crystal  space group  case  theory  calculated gap bowing [eV]
PbSe$_{1-x}$Po$_{x}$ (x = 0.743)  Fm$\bar{3}$m  random alloy  HSE06  -0.52